Computed values

* Na2Hf8(CN2)5N8 [R-3m, no. 166]: DFT (r2SCAN) unit cell volume (hexagonal axes) 1230 Å³, number of atoms in the cell 99
* columbite NiNb2O6: MS2 unit cell volume (Z = 4) 398.9 Å³, volume per atom 11.08 Å³
* HgMoNi2 [P4/mmm]: PET-OMat-S (machine-learned potential) unit cell volume 57.78 Å³, number of formula units Z 1
* VMoN (vanadium molybdenum nitride) [P4/nmm, no. 129]: PET-OMAD-S (machine-learned potential) unit cell volume 64.82 Å³, number of formula units Z 2
* Bi2AsSe [R-3m, no. 166]: r2SCAN+rVV10 unit cell volume (hexagonal axes) 325.6 Å³, number of atoms in the cell 12
* L21 VCo2Sn: HSE12s (remark: doubtful: the cell isn't fully relaxed) unit cell volume 259.2 Å³, number of formula units Z 4
* Li2MoN2 [P-3m1]: hybrid DFT (HSE06) unit cell volume 43.55 Å³, number of formula units Z 1
* GaAl2P2Sb [I-4m2, no. 119]: DFT (PBEsol) unit cell volume 275.8 Å³, number of formula units Z 2
* PdAu [R-3m]: PET-MAD-S 1.6 (machine-learned potential) unit cell volume (hexagonal axes, Z = 3) 97.80 Å³, volume per atom 16.30 Å³
* PdNiSi4 (palladium nickel silicide) [R-3m, no. 166]: DFT (PBE) unit cell volume (hexagonal axes) 269.0 Å³, number of formula units Z 3
* Ca2SnO4 (calcium tin oxide) [Pmc21, no. 26]: DFT (r2SCAN) unit cell volume (Z = 4) 360.9 Å³, volume per atom 12.89 Å³
* Mg2NiCuGeP [Pmm2, no. 25]: DFT (PBEsol) unit cell volume 90.00 Å³, number of formula units Z 1, volume per atom 15.00 Å³